DFT results

According to r²SCAN, PdPtCuIn in I-4m2 has an average interband contribution to Im(ε) in the 800–2500 nm range of 18. At the r2SCAN+rVV10 level, Ti3Se2 in I4/mmm shows an average interband contribution to Im(ε) in the 800–2500 nm range of 15. According to r²SCAN, MoMnGaC (molybdenum manganese gallium carbide) in P6̄m2 has an average interband contribution to Im(ε) in the 800–2500 nm range of 39. According to r²SCAN, the Fe-Ir-Al compound FeIr₃Al₂ in P4/mmm has an average interband contribution to Im(ε) in the 800–2500 nm range of 21. At the r2SCAN+rVV10 level, ZnSb (zinc monoantimonide) in P1̄ shows an average interband contribution to Im(ε) in the 800–2500 nm range of 11. At the r²SCAN level, the Sc-Mg-Pd compound Sc₂MgPd₃ in P3̄m1 shows an average interband contribution to Im(ε) in the 800–2500 nm range of 21. At the r²SCAN level, NbSnSb (niobium tin antimonide) in Fddd shows an average interband contribution to Im(ε) in the 800–2500 nm range of 25. At the r²SCAN level, Ca3CuAl3Sn2 in P-62m shows an average interband contribution to Im(ε) in the 800–2500 nm range of 35.